Simulation summary

| compound | space group | theory | theoretical direct band gap [eV] | theoretical fundamental gap including spin–orbit effects [eV] |
|---|---|---|---|---|
| KScC2O6 | R-3 | HSE | 5.80 | 5.80 |